Calculated properties

Q: What does r2SCAN give for VSc2Tl3S6 [C2/m, no. 12]?
A: The formation energy is -1.35 eV/atom.

Task: estimate the HSE06 result for BaMnNiP2 [I-4m2].
Answer: theoretical gap of one spin 0.98 eV

Q: What does r2SCAN give for Mg8CuAu2 [C2/m]?
A: The shear modulus is 29.0 GPa, the Young's modulus is 74.5 GPa, the Poisson ratio is 0.29, the density is 5.12 g/cm³, the hydrostatic bulk modulus is 57.3 GPa and the universal anisotropy index is 0.62.

Q: What does r2SCAN shifted to the HSE06 gap give for IrAuAc2O8 [P-1, no. 2]?
A: The theoretical onset above band gap is 0.09 eV, the onset of direct absorption at 10 per μm is 1.18 eV, the direct absorption at 589 nm is 25 per μm and the efficiency of an ideal solar cell 0.5 μm thick by direct absorption is 29.8 %.

Task: estimate the r2SCAN result for PuBi2O6 [Immm, no. 71].
Answer: nearest neighbours (Pu–O) 2.21 Å and nearest neighbours (Bi–O) 2.36 Å

Task: estimate the r2SCAN result for Na4ScNp3S8 [R-3m].
Answer: effective density of valence states at 300 K 1.1e+20 per cm³, distance to the next valence band of its spin 0.00 eV and distance to the valence top of the other spin 2.23 eV

Task: estimate the r2SCAN+rVV10 result for BiSn2Sc6Te3 [C2/m, no. 12].
Answer: reflectance (450 nm) 39 %, reflectance (550 nm) 41 %, reflectance (633 nm) 42 % and reflectance (650 nm) 42 %

Q: What does HSE06 give for an oxygen divacancy in wurtzite beryllium oxide [P63mc, no. 186] (remark: v_O–v_O(+4) may not be converged)?
A: The binding energy (positive if they attract) (v_O(+2) + v_O(+2) → v_O–v_O(+4)) is -2.25 eV.